Within MACE-MPA-0 (machine-learned potential), Mg3PdCu8 [P-4m2] is found to have a unit cell volume (Z = 1) of 169.8 Å³.
VSe [P63/mmc] was studied in GGA-PBE (remark: not the ground state), where its unit cell volume equals 72.93 Å³ and its number of formula units Z equals 2.
Zr2SnC MAX phase [P63/mmc] was studied in r²SCAN, where its unit cell volume equals 144.6 Å³, its number of formula units Z equals 2 and its volume per atom equals 18.07 Å³.
InB4NSb4 [R3m] was studied in PBEsol+D3(BJ), where its unit cell volume (hexagonal axes) equals 515.9 Å³ and its number of atoms in the cell equals 30.
Within SevenNet-0 (machine-learned potential), TaWN2 [Imm2] is found to have a unit cell volume of 86.84 Å³, a number of atoms in the cell of 8 and a volume per atom of 10.86 Å³.
Within r²SCAN, TiMo5 [P-3m1] is found to have a unit cell volume (6 atoms) of 93.49 Å³ and a volume per atom of 15.58 Å³.
PdZn15P32 [P1] was studied in r²SCAN, where its unit cell volume equals 940.8 Å³ and its number of formula units Z equals 1.
URu3C [Pm-3m] was studied in GGA-PBEsol, where its unit cell volume equals 69.25 Å³ and its number of atoms in the cell equals 5.
Within r²SCAN, SrLa2AlC [P4/mmm] is found to have a unit cell volume (5 atoms) of 144.8 Å³.
Within r²SCAN, NaLuF4 (sodium lutetium fluoride) [I41/amd] is found to have a unit cell volume of 301.9 Å³ and a number of atoms in the cell of 24.
Within r²SCAN+rVV10, Mo2Se3S [P-6m2] is found to have a unit cell volume of 239.6 Å³ and a number of formula units Z of 2.
Mg2Cd3S4Se [Imm2] was studied in PET-OMat-S (machine-learned potential), where its unit cell volume equals 512.2 Å³ and its number of formula units Z equals 2.
Within r²SCAN, LiBO2 [I-42d] is found to have a unit cell volume (16 atoms) of 114.4 Å³ and a volume per atom of 7.150 Å³.
zinc blende SnSi was studied in r²SCAN, where its unit cell volume equals 219.0 Å³ and its number of formula units Z equals 4.
Within HSE, Pb2SnSTe2 [Imm2] is found to have a unit cell volume (12 atoms) of 375.8 Å³.
Within r²SCAN, Zn4Ta2O9 [C2/c] is found to have a unit cell volume (120 atoms) of 1409 Å³ and a volume per atom of 11.74 Å³.